When the germanium–carbon complex (Ge_C–Cᵢ) in carbon (C) (Fd3̄m) is calculated with HSE06 (remark: Ge_C–C_i(-2) may not be converged), the net magnetic moment of the defect with charge -2 is 0 μ_B. When In on Ga's site next to interstitial H in wurtzite GaN (P63mc) is calculated with HSE06, the net magnetic moment of the defect with charge +1 is 0 μ_B and the net magnetic moment of the defect with charge -1 is 0 μ_B. We ran HSE06 on a lithium dopant on an aluminum site (Li_Al) in α-aluminium oxide (remark: the host may rearrange around Li_Al(+2)) and found that its net magnetic moment of the defect with charge +2 is 2 μ_B. When P on Si's site in diamond cubic Si (Fd-3m) is calculated with HSE06, the net magnetic moment of the defect with charge +1 is 0 μ_B. When the aluminum–lithium complex (Al_Ga–Liᵢ) in beta-gallia is calculated with HSE06, the net magnetic moment of the defect with charge +1 is 0 μ_B. We ran HSE06 on the sulfur–sulfur complex (S_As–S_As) in CuAu-I ordered In₀.₅Ga₀.₅As (ordered alloy phase) and found that its net magnetic moment of the defect with charge +2 is 0 μ_B. We ran HSE06 on N on O's site next to Na on Mg's site in MgO (Fm-3m) (remark: N_O–Na_Mg(+4) may not be converged) and found that its net magnetic moment of the defect with charge +4 is 0 μ_B. When the yttrium–yttrium complex (Y_Hf–Y_Hf) in ordered Hf₀.₅Zr₀.₅O₂ (Pc) (ordered alloy phase) is calculated with HSE06 (remark: the host may rearrange around Y_Hf–Y_Hf(+1)), the net magnetic moment of the defect with charge +1 is 1 μ_B. When C on O's site next to Zr on Hf's site in monoclinic HfO2 (P21/c) is calculated with HSE06 (remark: C_O–Zr_Hf(+6) has rearranged away from the named sites; C_O–Zr_Hf(+6) may not be converged), the net magnetic moment of the defect with charge +6 is 0 μ_B. When the carbon–vacancy complex (C_P–V_In) in ZB indium(III) phosphide is calculated with HSE06 (remark: C_P–v_In can rearrange into a lower defect), the net magnetic moment of the defect with charge -3 is 1 μ_B. We ran HSE06 on the aluminum–vacancy complex (Al_Zn–V_Zn) in zinc-blende ZnSe (remark: the host may rearrange around Al_Zn–v_Zn(+1)) and found that its net magnetic moment of the defect with charge +1 is 0 μ_B. When the phosphorus–antimony complex (P_Ge–Sb_Si) in zinc-blende Si₀.₅Ge₀.₅ (F4̄3m) (ordered alloy phase) is calculated with HSE06 (remark: P_Ge–Sb_Si(+2) can rearrange into a lower defect), the net magnetic moment of the defect with charge +2 is 0 μ_B. We ran HSE06 on Al on Zn's site next to a vacancy of Zn in zinc-blende ZnS (F-43m) and found that its net magnetic moment of the defect with charge -1 is 0 μ_B. We ran HSE06 on an oxygen–silicon divacancy (V_O–V_Si) in disilicon dinitride oxide (Si₂N₂O) (Cmc2₁) (remark: v_O–v_Si(-3) may not be converged) and found that its net magnetic moment of the defect with charge -3 is 1 μ_B. When C on Si's site next to interstitial F in alpha-quartz SiO2 (P3221) is calculated with HSE06 (remark: some electrons of C_Si–F_i(-3) may be the host's own; C_Si–F_i(-3) may not be converged; C_Si–F_i can rearrange into a lower defect), the net magnetic moment of the defect with charge -3 is 0 μ_B. We ran HSE06 on the magnesium–hydrogen complex (Mg_B–Hᵢ) in cubic boron nitride and found that its net magnetic moment of the defect with charge +1 is 1 μ_B, its net magnetic moment of the defect with charge 0 is 0 μ_B and its net magnetic moment of the defect with charge -2 is 0 μ_B.